ZnCo2S4 in Fd-3m
functional: GGA-PBE
ρ<sub>calc</sub>: 4.632 g/cm³
avg. NN distance r<sub>NN</sub>: 2.277 Å
unit cell dimension a: 9.631 Å
average distance between Zn and its 4 nearest neighbours: 2.351 Å

Ga<sub>2</sub>NbZn in I4/mmm
functional: r²SCAN
ρ<sub>calc</sub>: 7.94 g/cm³
E<sub>coh</sub> per atom: 3.64 eV atom⁻¹
density of states at the Fermi energy: 0.35 per eV per atom

Pa2O5 in R-3m
functional: r²SCAN
ρ<sub>calc</sub>: 9.46 g/cm³
E<sub>coh</sub> per atom: 7.70 eV atom⁻¹
experiment: Pa2O5 (cubic fluorite-related, Fm-3m): density = 11.14 g/cm³

Pb<sub>3</sub>SnTe<sub>4</sub> in R-3m
functional: r2SCAN+rVV10
ρ<sub>calc</sub>: 7.72 g/cm³
E<sub>hull</sub> (compound itself excluded from the hull): 3 meV atom⁻¹
E<sub>coh</sub> per atom: 3.28 eV atom⁻¹

wolframite-type ScTaO4 in P2/c
functional: r²SCAN
ρ<sub>calc</sub>: 6.89 g/cm³
E<sub>hull</sub> (compound itself excluded from the hull): -71 meV atom⁻¹
E<sub>coh</sub> per atom: 7.37 eV atom⁻¹

C<sub>2</sub>Re<sub>5</sub> in P-3m1, spin-paired calculation
functional: r²SCAN
ρ<sub>calc</sub>: 18.81 g/cm³
E<sub>coh</sub> per atom: 7.49 eV atom⁻¹
density of states at the Fermi energy: 0.511 per eV per atom

INaTc<sub>2</sub>Te<sub>2</sub> in Imm2
functional: r2SCAN+rVV10
ρ<sub>calc</sub>: 4.79 g/cm³
E<sub>hull</sub> (compound itself excluded from the hull): 797 meV atom⁻¹
E<sub>coh</sub> per atom: 3.33 eV atom⁻¹

V3AlH in Pm-3m
functional: r2SCAN+rVV10
ρ<sub>calc</sub>: 5.34 g/cm³
E<sub>coh</sub> per atom: 4.43 eV atom⁻¹
density of states at the Fermi energy: 0.80 per eV per atom

MgN<sub>4</sub>Nb<sub>2</sub> in I4<sub>1</sub>md
functional: r²SCAN
ρ<sub>calc</sub>: 5.10 g/cm³
E<sub>coh</sub> per atom: 5.94 eV atom⁻¹

NaIr2P2 in P3121
functional: r²SCAN
ρ<sub>calc</sub>: 8.92 g/cm³
E<sub>hull</sub> (compound itself excluded from the hull): -18 meV atom⁻¹
E<sub>coh</sub> per atom: 5.07 eV atom⁻¹
density of states at the Fermi energy: 0.38 per eV per atom

MnAu4 in I4/m
functional: r²SCAN
ρ<sub>calc</sub>: 16.42 g/cm³
E<sub>hull</sub> (compound itself excluded from the hull): -5 meV atom⁻¹
E<sub>coh</sub> per atom: 3.58 eV atom⁻¹
density of states at the Fermi energy: 0.29 per eV per atom
experiment: density = 16.7 g/cm³ (ordered tetragonal)

Na<sub>2</sub>O<sub>7</sub>W<sub>2</sub> in I-4m2
functional: r2SCAN+U
ρ<sub>calc</sub>: 5.86 g/cm³
E<sub>hull</sub> (compound itself excluded from the hull): 44 meV atom⁻¹

C<sub>2</sub>N<sub>2</sub>Tl in I4<sub>1</sub>/a
functional: r²SCAN
ρ<sub>calc</sub>: 4.02 g/cm³
E<sub>hull</sub> (compound itself excluded from the hull): 574 meV atom⁻¹
E<sub>coh</sub> per atom: 4.81 eV atom⁻¹

AsCsHgRu in P4/nmm
functional: r²SCAN
ρ<sub>calc</sub>: 7.36 g/cm³
E<sub>hull</sub> (compound itself excluded from the hull): -5 meV atom⁻¹
E<sub>coh</sub> per atom: 3.00 eV atom⁻¹
density of states at the Fermi energy: 0.56 per eV per atom

F<sub>6</sub>HgRe in R-3
functional: r²SCAN
ρ<sub>calc</sub>: 7.02 g/cm³
E<sub>hull</sub> (compound itself excluded from the hull): 47 meV atom⁻¹
E<sub>coh</sub> per atom: 3.71 eV atom⁻¹

P<sub>2</sub>S<sub>6</sub>Ti in R3
functional: r2SCAN+rVV10
ρ<sub>calc</sub>: 2.53 g/cm³
E<sub>hull</sub> (compound itself excluded from the hull): 5 meV atom⁻¹
E<sub>coh</sub> per atom: 4.07 eV atom⁻¹